compound & space group & system & observed & method & remark & result \\
\hline
In$_{4}$Ir$_{2}$Sc$_{3}$ & P-6 & - & - & r2SCAN meta-GGA & - & density of states at the Fermi level 0.41 per eV per atom \\
CoTeSe2 & P21/m & - & - & r2SCAN+rVV10 & - & first moment of the normalized cobalt partial phonon density of states 205 cm^-1; first moment of the normalized tellurium partial phonon density of states 89 cm^-1; first moment of the normalized selenium partial phonon density of states 153 cm^-1 \\
Co3Ni4Ga5 & P-3m1 & neutral Co vacancy, Co-rich & - & r2SCAN meta-GGA & - & energy of formation 0.26 eV \\
Rh$_{5}$MgY$_{2}$B$_{2}$ & P4/mbm & - & - & r2SCAN meta-GGA & - & maximum ρλ over the transport axes 21.9 ×10⁻¹⁶ Ω m² \\
Hg$_{3}$STe$_{2}$ & Cmc2$_{1}$ & - & - & vdW-DF-C09 & - & atomic volume 31.6 A^3/atom \\
AlCdSbS & R3m & In-on-Cd substitution, in the growth limit that most favours this defect & - & r2SCAN+rVV10 with HSE06 band edges & further charges may be stable & E$_{form}$ at the VBM (q = +1) 0.23 eV; E$_{form}$ at the VBM (q = -1) 2.22 eV \\
Pnma LaScO$_{3}$(111)/Pnma BaCu$_{2}$S$_{2}$(001) stack & - & - & - & r2SCAN+rVV10 & - & interfacial work of separation 1.36 J/m²; minimum distance across the interface d$_{min}$ 1.89 angstrom; interfacial dipole -1.93 eV \\
RuCoScGe & F-43m & - & - & r2SCAN meta-GGA & - & Sc 3d partial density of states at the Fermi level per eV per Sc atom 0.038; Co 3d partial density of states at the Fermi level per eV per Co atom 0.19; Ru 4d partial density of states at the Fermi level per eV per Ru atom 0.13; Ge 4s partial density of states at the Fermi level per eV per Ge atom 0.00; Ge 4p partial density of states at the Fermi level per eV per Ge atom 0.020 \\
AlCuY & P-62m & - & - & r2SCAN meta-GGA & - & modulus of rigidity (G) 46.9 GPa; E-modulus 120 GPa; ν 0.27; ρ$_{calc}$ 5.22 g/cm^3; bulk modulus 87.8 GPa; elastic anisotropy index Aᵁ 0.52 \\
NbTi$_{2}$NiN$_{5}$ & Cm & - & - & r2SCAN meta-GGA & - & ρ$_{calc}$ 5.20 g/cm^3; E$_{hull}$ (compound itself excluded from the hull) 110 meV per atom; energy of cohesion 6.03 eV per atom \\
BaMgSb2 & Pnma & - & - & r2SCAN+rVV10 & - & total magnetic moment per atom 0.00 μB/atom \\
SnHgBa & P6$_{3}$/mmc & - & - & r2SCAN+SOC & The undoped crystal's own electrons and holes change the coefficient by 10 μV/K or more up to 10²⁰ per cm³ at 300 K, up to 10²⁰ at 600 K and up to 10²⁰ at 900 K, and the second set's often at heavier doping and lower temperature too. Those values, of which some even have their sign reversed, hang on the overlap, and on giving electrons and holes the same relaxation time. r2SCAN can close a real gap & undoped Seebeck coefficient at 300 K 0 uV/K; undoped Seebeck coefficient at 600 K -19 uV/K; undoped Seebeck coefficient at 900 K -36 uV/K \\
TiGe & P63/mmc & - & TiGe (orthorhombic, Pmm2): density = 5.86 g/cm³ & r2SCAN meta-GGA & - & unit-cell parameter a 3.604 angstrom; c-axis lattice parameter 6.369 angstrom; ρ$_{calc}$ 5.586 g/cm^3; mean nearest-neighbour distance 2.620 angstrom \\
LaNi2 & P6/mmm & - & - & r2SCAN meta-GGA & - & reflectance dip wavelength 410 nm; dip reflectivity R$_{dip}$ 53 % \\
ZnGdSbO & P4/nmm & Mössbauer signal from 121Sb nuclei & - & r2SCAN meta-GGA & - & isomer shift at Sb nuclei (InSb standard) 0.78 mm/s; quadrupole coupling eQV_zz at the Sb site -2.92 mm/s; Sb-site V$_{zz}$ 6.66 ×10²¹ V/m²; Sb quadrupolar asymmetry parameter η$_{Q}$ 0.00 \\
BaGaBO$_{3}$F$_{2}$ & P6$_{3}$/m & excess electron self-trapped as a small polaron & - & r2SCAN meta-GGA & - & E$_{ST}$ 0.61 eV; energy level below the conduction band minimum 2.76 eV; lattice distortion energy 2.15 eV; hopping barrier 0.61 eV \\
SnSrBa$_{2}$Se$_{4}$ & P2/m & - & - & r2SCAN+rVV10 & has imaginary modes; without LO-TO splitting & highest-frequency Γ mode without LO–TO splitting 151 cm^-1 \\
Ag$_{5}$CsTe$_{3}$ & P4$_{2}$/mnm & N-on-Te substitution, 8i site at (0.18, 0.61, 0), under the growth conditions most favorable for the defect & - & r2SCAN+rVV10 with HSE06 band edges & further charges may be stable & formation energy ΔE$_{f}$ with the Fermi level at the center of the bandgap 4.74 eV \\
TaNiGa & F-43m & - & - & optB88-vdW & - & lowest zone-center optical phonon frequency (negative if imaginary) 193.8 cm^-1 \\
HfMg$_{6}$S$_{8}$ & Fm-3m & (210) surface, Mg$_{2}$S$_{2}$ (out of Mg$_{2}$HfS$_{4}$) termination above Mg$_{4}$S$_{4}$, from the bulk band edges & - & HSE06 hybrid DFT & - & surface electron affinity (EA) 2.96 eV \\
Cu2ZnSnS4 & I-42m & self-trapped hole & - & r2SCAN meta-GGA & no self-trapped carrier was found & E$_{ST}$ 0.00 eV \\
Rh$_{2}$AuS$_{4}$ & Fd-3m & - & - & r2SCAN meta-GGA & - & reflectance dip wavelength 610 nm; dip reflectivity R$_{dip}$ 40 % \\
Zn$_{2}$K$_{3}$F$_{7}$ & I4/mmm & - & - & HSE06 hybrid DFT & - & lowest photon energy hν with α ≥ 10 μm⁻¹ 8.408 eV; R at 589 nm 3.095 %; index of refraction at 589 nm 1.427; imaginary part of the refractive index at 589 nm 0.000; index of refraction at 193 nm 1.512; imaginary part of the refractive index at 193 nm 0.000 \\
SrPt3Ge2 & P63/mmc & - & - & r2SCAN meta-GGA & - & imaginary part of the interband dielectric function at 0.5 eV 45; imaginary part of the interband dielectric function at 0.75 eV 19; imaginary part of the interband dielectric function at 1 eV 13; imaginary part of the interband dielectric function at 1.25 eV 12; imaginary part of the interband dielectric function at 1.5 eV 7.9; imaginary part of the interband dielectric function at 2 eV 9.4 \\
Co$_{3}$FrO$_{6}$ & C2/m & - & - & r2SCAN+U shifted to the HSE06 gap & - & index of refraction at 589 nm for light polarized perpendicular to the ab-plane 2.14; real part of the refractive index for E ∥ a at 589 nm 2.69; refractive index n along [010] at λ = 589 nm 2.73 \\
InBa$_{3}$O$_{4}$F & I4/mcm & - & - & r2SCAN meta-GGA & - & conduction-band effective mass 0.47 m_0 \\
melt-quenched amorphous Al$_{0.46}$La$_{0.24}$B$_{0.16}$Si$_{0.14}$O$_{1.57}$ & - & - & - & r2SCAN+rVV10 & a learned potential made the glass & high-frequency relative permittivity (ε$_{∞}$) 3.01; static dielectric constant 11.5 \\
Fm-3m HoN(100)/Fd-3m Si(111) stack, lattice match 2 & - & - & - & r2SCAN+rVV10 & - & minimum distance across the interface d$_{min}$ 1.80 angstrom \\
V$_{3}$Nb$_{2}$Ag$_{15}$S$_{20}$ & P-42m & - & - & r2SCAN+rVV10 & - & elastic constant C$_{11}$ 55.5 GPa; elastic constant C$_{12}$ 12.6 GPa; elastic constant C$_{13}$ 12.7 GPa; elastic constant C$_{33}$ 55.3 GPa; elastic constant C$_{44}$ 5.6 GPa; elastic constant C$_{66}$ 5.7 GPa \\
FeMn$_{3}$V$_{4}$ & Pmmm & - & - & r2SCAN meta-GGA & - & elastic constant C$_{44}$ 85.2 GPa; elastic constant C$_{55}$ 88.1 GPa; elastic constant C$_{66}$ 88.3 GPa \\
SbInPAs & R3m & - & - & LDA+SOC & - & calculated energy band gap 0.00 eV \\
BaCa5Te6 & C2/m & at 600 K & - & r2SCAN+rVV10 & - & frequency below which phonons contribute 50% of κ$_{L}$ in 100 nm grains 47 cm^-1; frequency below which phonons contribute 90% of κ$_{L}$ in 100 nm grains 94 cm^-1 \\